| formula | symmetry | theory | result |
|---|---|---|---|
| Ba3PtSe2 | Immm | r2SCAN+rVV10 | C44 15.2 GPa; C55 39.5 GPa; C66 15.1 GPa |
| La2PdPt3P4 | P-4m2 | r²SCAN | C11 220 GPa; C12 110 GPa; C13 108 GPa; C33 242 GPa; C44 71.1 GPa; C66 50.6 GPa |
| CaMn(HAsO4)2·2H2O | P-1 | r2SCAN+U+rVV10 | C11 118 GPa; C12 28.8 GPa; C13 25.8 GPa; C22 91.2 GPa; C23 30.8 GPa; C33 98.1 GPa |
| Sr2CaP4 | Fdd2 | r2SCAN+rVV10 | C11 96.5 GPa; C12 26.7 GPa; C13 28.9 GPa; C22 73.3 GPa; C23 36.2 GPa; C33 94.2 GPa |
| La3Al4Sn2 | P-62m | r²SCAN | C11 94.6 GPa; C12 45.7 GPa; C13 45.2 GPa; C33 109 GPa; C44 56.0 GPa |
| Mg2RhZn | Cmcm | r²SCAN | C44 52.5 GPa; C55 23.1 GPa; C66 33.5 GPa |
| Pd14SnSb | P4/mmm | r²SCAN | C11 233 GPa; C12 127 GPa; C13 164 GPa; C33 209 GPa; C44 77.6 GPa; C66 26.5 GPa |
| SrMgZn2 | Pnma | r²SCAN | C11 52.6 GPa; C12 33.7 GPa; C13 21.8 GPa; C22 58.6 GPa; C23 30.3 GPa; C33 60.9 GPa |
| Ti5Pd4In | Pmmm | r²SCAN | C11 250 GPa; C12 118 GPa; C13 70.4 GPa; C22 220 GPa; C23 131 GPa; C33 212 GPa |
| Pd6Cu5Ga | Cmmm | r²SCAN | C44 99.9 GPa; C55 99.5 GPa; C66 21.4 GPa |
| Y2Ir2Cu | Immm | r²SCAN | C11 184 GPa; C12 121 GPa; C13 83.0 GPa; C22 211 GPa; C23 88.5 GPa; C33 207 GPa |
| MnSeO4·5H2O | P-1 | r2SCAN+U+rVV10 | C24 0.9 GPa; C25 -4.1 GPa; C26 -3.8 GPa; C34 -3.8 GPa; C35 -3.9 GPa; C36 -2.0 GPa |
| KO2 | P21/c | r²SCAN | C46 -0.4 GPa |
| Ba2N2Se | C2/c | r2SCAN+rVV10 | C11 75.9 GPa; C12 38.8 GPa; C13 29.9 GPa; C22 68.1 GPa; C23 20.7 GPa; C33 81.6 GPa |
| Ba2AuP2 | C2/m | r2SCAN+rVV10 | C46 1.9 GPa |
| C16H20Mo6N6O22Zn | P-1 | r2SCAN+rVV10 | C11 81.2 GPa; C12 24.4 GPa; C13 25.1 GPa; C22 52.7 GPa; C23 33.9 GPa; C33 62.7 GPa |
| La2BiRhO6 | P21/c | r²SCAN | C11 208 GPa; C12 162 GPa; C13 106 GPa; C22 245 GPa; C23 116 GPa; C33 219 GPa |
| BaCaGe | Pnma | r²SCAN | C44 26.6 GPa; C55 18.2 GPa; C66 23.2 GPa |
| Ta2Nb7 | C2/m | r²SCAN | C46 16.2 GPa |
| HfZnAl4 | Cmmm | r²SCAN | C44 56.1 GPa; C55 91.2 GPa; C66 49.2 GPa |
| Ga3Al13 | Amm2 | r²SCAN | C11 122 GPa; C12 71.3 GPa; C13 71.6 GPa; C22 115 GPa; C23 67.3 GPa; C33 114 GPa |
| C12H8Ag2N4 | C2/c | r2SCAN+rVV10 | C46 -1.6 GPa |
| Ag2GaAl | C2/c | r²SCAN | C11 157 GPa; C12 63.7 GPa; C13 69.4 GPa; C22 172 GPa; C23 64.1 GPa; C33 118 GPa |
| NiAl2S4 | Imma | r²SCAN | C44 21.7 GPa; C55 64.7 GPa; C66 28.5 GPa |
| CuInTiS3 | P21/m | r²SCAN | C44 29.1 GPa; C55 24.3 GPa; C66 23.6 GPa; C15 0.3 GPa; C25 6.4 GPa; C35 21.0 GPa |
| AgAuSe | P21 | r2SCAN+rVV10 | C46 3.7 GPa |
| V7Sb3O24 | P1 | r2SCAN+U | C11 76.2 GPa; C12 0.4 GPa; C13 22.5 GPa; C22 76.0 GPa; C23 24.6 GPa; C33 56.1 GPa |
| C12H8N2O5 | C2/c | r2SCAN+rVV10 | C46 1.0 GPa |
| Zr6RhBi2 | P-62m | r²SCAN | C11 194 GPa; C12 87.2 GPa; C13 74.0 GPa; C33 180 GPa; C44 72.5 GPa |
| geikielite (MgTiO3) | R-3 | r²SCAN | C11 345 GPa; C12 145 GPa; C13 91.5 GPa; C33 283 GPa; C44 85.7 GPa; C14 15.5 GPa |
| ScTaB4 | Immm | r²SCAN | C44 268 GPa; C55 268 GPa; C66 286 GPa |
| Fe5(PO4)4 | P-1 | r2SCAN+U | C44 46.7 GPa; C55 42.3 GPa; C66 43.1 GPa; C14 17.5 GPa; C15 -8.1 GPa; C16 -3.7 GPa |